Calculated properties

H3OBr (space group R3m, no. 160) by rVV10 (remark: doubtful: it relaxed to a cell whose proportions differ from the given one's by over 8%) => computed energy band gap 3.9 eV
Hg2SnS2Br2 (space group P21/c, no. 14) by hybrid DFT (HSE06) => computed energy band gap 2.7 eV
Sc3AsTe (space group P21/m, no. 11), (100) surface plane, slab thickness = 12.8 Å by hybrid DFT (HSE06) => computed energy band gap 0.0 eV
MgMnSiO5 (space group P-1, no. 2) by r²SCAN+U => computed energy band gap 2.0 eV
ZnGe3C2 (space group P3m1, no. 156) by hybrid DFT (HSE06) => computed energy band gap 0.0 eV
BaYbSi4N7 (space group P63mc, no. 186) by hybrid DFT (HSE06) => computed energy band gap 3.6 eV
chalcopyrite CuGaTe2 (space group I-42d) by hybrid DFT (HSE06) => computed energy band gap 1.3 eV; vs experiment: band gap = 1.24 eV (300 K, p-type)
BaMgZn2Al (space group I-4m2, no. 119) by DFT (r2SCAN) => computed energy band gap 0.0 eV
V6IrNi (space group Pm-3) by DFT (r2SCAN) => computed energy band gap 0.0 eV
Sr3Sc2O5Te (space group P4/mmm, no. 123) by SCAN => computed energy band gap 2.7 eV
Cu2HgGeSe2Te2 (space group Fmm2, no. 42), under biaxial strain of -1.6% in the (010) plane by hybrid DFT (HSE06) (remark: doubtful) => computed energy band gap 0.4 eV
BaAu2Si (space group Pmmn, no. 59) by DFT (PBEsol) => computed energy band gap 0.0 eV